Q: What does r2SCAN meta-GGA give for rock-salt InN [Fm3̄m]?
A: The unit cell volume (8 atoms) is 101.3 Å³.

Task: estimate the PET-OMat-S (machine-learned potential) result for tetragonal Ti₂Ge [I4/mcm].
Answer: cell volume (Z = 4) 196.8 Å³

Q: What does r²SCAN+U give for layered perovskite Rb₂NiF₄?
A: The unit cell volume is 229.2 Å³ and the number of formula units Z is 2.

Task: estimate the r2SCAN meta-GGA result for tetragonal HfPd₆Ga [P4/mmm].
Answer: volume of the conventional unit cell 121.9 Å³ and number of formula units Z 1